Simulation summary

[DFT-LDA] WCo2Pt (I-4m2): turn angle per unit length of the magnetic spiral by the generalized Bloch theorem (GBT) = 0 ° per nm
[r2SCAN + spin-orbit coupling] Ag2SrBaSe2F2 (No. 99): intrinsic σ/τ at 900 K = 0.00041 ×10¹⁸ per Ω m s
[r2SCAN meta-GGA] Sn4O9P2 (No. 14): number of 5s electrons per tin atom in filled states = 1.6, centroid of the occupied Sn 5s PDOS (E_VBM = 0) = -3.66 eV, number of 5p electrons per tin atom in filled states = 1.1, centroid of the occupied Sn 5p PDOS (E_VBM = 0) = -3.24 eV, number of 3p electrons per phosphorus atom in filled states = 1.1, centroid of the occupied P 3p PDOS (E_VBM = 0) = -6.21 eV
[r2SCAN+U] NiAsO3 (No. 1): number of 3d electrons per nickel atom in filled states = 8.2, centroid of the occupied Ni 3d PDOS (E_VBM = 0) = -2.91 eV, number of 4s electrons per arsenic atom in filled states = 0.9, centroid of the occupied As 4s PDOS (E_VBM = 0) = -8.12 eV, number of 4p electrons per arsenic atom in filled states = 1.5, centroid of the occupied As 4p PDOS (E_VBM = 0) = -4.87 eV
[r2SCAN meta-GGA] Zn4Au6Ag (No. 121): mean atoms-in-molecules (AIM) basin volume for Ag = 14.7 Å^3, mean atoms-in-molecules (AIM) basin volume for Au = 21.3 Å^3, mean atoms-in-molecules (AIM) basin volume for Zn = 12.2 Å^3
[mBEEF] 2H-WS2, Pb at the W position (Pb_W), 1 in 8 (remark: doubtful: the moment doesn't fit the electron count, so bands are partly filled on this k-mesh): total spin magnetic moment of the cell = 1 μ_B, largest atomic spin magnetic moment = 0.212 μ_B
[LAK] TiVCr2N4 (Pmmm) (remark: doubtful: it includes the strain energy of another functional's geometry): ΔHf = -1.07 eV atom⁻¹
[HSE06 hybrid DFT] Ag2RbF7 (No. 15): theoretical smallest direct gap = 3.04 eV, theoretical energy gap including spin-orbit interaction = 2.96 eV